Compound	Space group	Case	Functional	Remark	Charge-state transition level (-/+) referenced to the VBM [eV]	Charge-state transition level (-/+) under the CBM [eV]
SrTiO3	P4mm	Li replacing Sr (Li_Sr)	HSE06	By its imaginary polar vibration the perfect crystal would distort at 0 K, and these numbers are for the undistorted form	0.56	2.80